Simulation summary

Q: What does the learned potential PET-OMATPES, at its own relaxed structure and not DFT's give for tetragonal CaFe₂N₂ [I4₁/amd]?
A: The MLIP-relaxed volume is 13.77 Å^3/atom, the MLFF formation energy at the MLFF-optimized geometry is -0.169 eV per atom and the ML-predicted energy above hull at the ML-relaxed geometry is 284 meV per atom.